Computed values

According to WC, Ba2CaB2O6 (R-3m) has a lowest ω_opt(Γ) (< 0 if imaginary) of 46.72 cm-1.
At the r²SCAN+rVV10 level, C5H8ClN3 (C2/m) shows an EFG Vzz (Cl) of 3.15 ×10²¹ V/m², an electric field gradient asymmetry η at the chlorine nucleus of 0.57, a Cl quadrupolar coupling magnitude of 6.23 MHz and a frequency of the uppermost Cl NQR line of 3.28 MHz.
At the DFT-r2SCAN level, CaNb2O4 (Pbcm) shows an EFG Vzz (Ca) of -4.46 ×10²¹ V/m², an electric field gradient asymmetry η at the calcium nucleus of 0.58, a Ca quadrupolar coupling magnitude of 4.40 MHz and a frequency of the uppermost Ca NQR line of 0.911 MHz.
At the DFT-r2SCAN level, Ni2IrZn (Cm) shows an electronic DOS at the Fermi energy of 0.76 per eV per atom.
According to DFT-r2SCAN, Zr2Cr3Ir (Cmcm) has an average volume per atom of 16.3 Å3/atom.
At the r²SCAN with spin–orbit coupling level, electrons in the conduction band of ordered BeSnAs0.5P1.5 (C2) (remark: The undoped crystal's own electrons and holes change the coefficient by 10 μV/K or more up to 10¹⁸ per cm³ at 900 K, and the second set's often at heavier doping and lower temperature too. Those values hang on the gap, and on giving electrons and holes the same relaxation time. r2SCAN usually makes a gap too narrow. HSE06 gives these bands a gap of 1.44 eV) shows a peak τ-scaled power factor σS²/τ at 300 K of 7.6 ×10¹⁰ W/(m K² s), a peak τ-scaled power factor σS²/τ at 600 K of 30 ×10¹⁰ W/(m K² s) and a peak τ-scaled power factor σS²/τ at 900 K of 66 ×10¹⁰ W/(m K² s).
According to r²SCAN+U, a random mixed crystal of LuV0.25Fe0.75O3 (Pnma) has an average sphere-integrated spin moment magnitude per Fe atom of 3.93 Bohr magnetons and an average sphere-integrated spin moment magnitude per V atom of 1.43 Bohr magnetons.
At the r²SCAN+rVV10 level, HfSBr (Pmmn) shows a transparency bandwidth above the lowest plasmon energy of 0.38 eV, a width of the photon-energy interval showing hyperbolic behaviour of 2.10 eV, a C*ab of 25, a CIE 1976 lightness (L*) of 65, a CIELAB red–green component of 1 and a b* color value (+ yellow, − blue) of 25.
At the r²SCAN+rVV10 shifted to the HSE06 gap level, Cs2LiVS4 (Fddd) shows a computed absorption onset relative to the band gap of 0.09 eV, a direct optical absorption onset E_onset at 10 μm⁻¹ of 2.92 eV, an optical absorption coefficient for vertical transitions at a wavelength of 589 nm of 0.00 per μm and a theoretical maximum power conversion efficiency of a 0.5 μm thick solar cell from direct absorption of 9.5 %.
At the DFT-r2SCAN level, NbV2C (Cmcm) shows a Tc with μ* = 0.10 of 0.00 K and a Tc with μ* = 0.16 of 0.00 K.
At the DFT-HSE06 level, Hg3Cd8HfSe12 (P1) shows a computed lowest direct bandgap of 1.29 eV.
At the r²SCAN+rVV10 with HSE06 band edges level, Dy(0001) on top of rhombohedral Ga2O3(0001) (remark: this method failed a lab check: a barrier's change between two metals on one substrate; 4f levels left out) shows an n-SBH of -0.02 eV and a p-SBH of 4.65 eV.
At the DFT-r2SCAN level, the RhPt4 (121) surface (I4/m) (top layer RhPt4, then RhPt4) shows an outward relaxation of surface Pt atoms relative to the slab center of 0.00 Å and an outward relaxation of surface Rh atoms relative to the slab center of -0.06 Å.
According to DFT-r2SCAN, 121Sb Mössbauer spectroscopy of Ag4Sb (I4/m) has an isomeric shift of Sb referred to InSb of -1.72 mm/s, a Sb quadrupole coupling constant of 1.57 mm/s, an EFG Vzz (Sb) of -3.59 ×10²¹ V/m² and an electric field gradient asymmetry η at the antimony nucleus of 0.00.
According to DFT-r2SCAN, TiMnCo2Ir2Al2 (P-4m2) (remark: metallic, and in good metals electrons carry most of the heat) has a bulk/shear modulus ratio of 1.93, a compressional wave velocity of 5.78 km s⁻¹, a shear-wave speed cs of 3.20 km s⁻¹, an average sound velocity of 3.56 km s⁻¹, a Debye temperature TD of 450 K and a minimum lattice thermal conductivity of 1.2 W/(m·K).
At the Boltzmann equation in r²SCAN+rVV10, with S's mass set to 79 level, Ga2GeS (I-42d) (temperature: 300, mass of: S, mass: 79.0) shows a coherence fraction κC/(κP + κC) at 300 K from r2SCAN BTE calculations with one element's mass modified of 2.00 %, a four-phonon scattering fraction for heat-carrying modes at 300 K from the Boltzmann transport equation with r2SCAN and an altered atomic mass for one element of 9.0 %, a mean free path Λ50 at which the normalized cumulative κ_lat reaches 0.5 (r²SCAN BTE, one element's mass modified, T = 300 K) of 86.3 nm, a κph,a (300 K, r2SCAN BTE, modified mass for one atomic species) of 10.60 W/(m·K), a κL along b at 300 K (r2SCAN, phonon BTE, modified mass for one element) of 10.60 W/(m·K) and a phonon thermal conductivity in the c direction at 300 K from the BTE with r2SCAN force constants and one element assigned a different mass of 10.07 W/(m·K).
According to r²SCAN+rVV10, BaInBi3 (Pmn2_1) has an average partial charge on barium by Bader partitioning of 1.28 e, an average partial charge on indium by Bader partitioning of 0.09 e and an average partial charge on bismuth by Bader partitioning of -0.45 e.
According to DFT-r2SCAN, Na10AsPO8Te2 (P-4m2) has a formation energy from the elements of -1.81 eV per atom.
At the DFT-r2SCAN level, MnGa (C2/m) shows a N_3d(EF) of Mn in states/(eV·Mn atom) of 0.44, a N_4s(EF) of Ga in states/(eV·Ga atom) of 0.020 and a N_4p(EF) of Ga in states/(eV·Ga atom) of 0.21.
According to DFT-r2SCAN, Y2Ni4CuAs3 (P-4m2) has an average Bader volume of Y of 14.7 Å3, an average Bader volume of Ni of 13.3 Å3, an average Bader volume of Cu of 13.6 Å3 and an average Bader volume of As of 19.1 Å3.
According to DFT-r2SCAN, TiZnSn (Amm2) has a N_3d(EF) of Ti in states/(eV·Ti atom) of 0.99, a N_3d(EF) of Zn in states/(eV·Zn atom) of 0.009, a N_5s(EF) of Sn in states/(eV·Sn atom) of 0.014 and a N_5p(EF) of Sn in states/(eV·Sn atom) of 0.14.
At the r²SCAN+U level, LaMo3(BO3)4 (R32) shows a computed band gap of 3.91 eV.
According to r²SCAN+rVV10, BiCdInCl6 (P-31c) has a conduction-band effective mass of 1.10 m_e.
According to rVV10, HfSnS2Se2 (Pm) has an average volume per atom of 25.3 Å3/atom.